Formula	Symmetry	Theory	Result
LiBa2Ge3	P6/mmm	r²SCAN	solar absorptance α_s (flat surface) 62 %; plasmonic quality factor −ε_1/ε_2 at 300 nm 0.00; reflectance (300 nm) 37 %; daylight transmittance at a film thickness of 10 nm 40 %; variation of reflectance R with polarisation at 300 nm 13 points
Bi₂Pt₂Li₃	P4̄m2	r2SCAN+rVV10	solar absorptance α_s (flat surface) 36 %; intermediate principal plasma energy normalized to the largest 1